Simulation summary

- LiMn2TaO6 [R3]: r²SCAN magnetic moment per formula unit 2.0 μB
- W₇Ta [No. 229]: r2SCAN+rVV10 magnetic moment per formula unit 0.00 μB
- Sc3Co2Cd [P4/mmm]: r²SCAN magnetic moment per formula unit 0.00 μB
- K2AgU2Se6 [C2/m]: r2SCAN+rVV10 magnetic moment per formula unit 3.00 μB
- VMo₂Se₂Te₄ [No. 156]: r2SCAN+rVV10 magnetic moment per formula unit 1.05 μB
- MnCoAs [Pnma]: r²SCAN magnetic moment per formula unit 3.08 μB
- Nb₁₃Ru₄O₄₄ [No. 82]: r²SCAN magnetic moment per formula unit 0.00 μB
- SnFeLa₂O₆ [No. 148]: r2SCAN+rVV10 (remark: not the ground state) magnetic moment per formula unit 4.0 μB
- NbO₂I [No. 62]: r²SCAN magnetic moment per formula unit 0.00 μB
- InLu₃S₆ [No. 146]: r²SCAN magnetic moment per formula unit 0.00 μB
- Ba3Al8 [I4/mmm]: PBE magnetic moment per formula unit 0.00 μB
- KRuS₂O₈ [No. 12]: r²SCAN magnetic moment per formula unit 0.00 μB